DFT results

orthorhombic PbO2 (space group Pnma) was studied in r2SCAN meta-GGA, where its Vzz at the Pb nucleus equals 4.52 ×10²¹ V/m² and its EFG asymmetry parameter η at the Pb site equals 0.78.
tetragonal InPt5Te (space group P4/mmm) was studied in r2SCAN meta-GGA, where its Vzz at the In nucleus equals -1.11 ×10²¹ V/m², its EFG asymmetry parameter η at the In site equals 0.00, its modulus of the indium nuclear quadrupole coupling e²Qq/h equals 20.7 MHz, its highest nuclear quadrupole resonance frequency of indium equals 3.45 MHz and its EFG asymmetry parameter η at the Te site equals 0.00.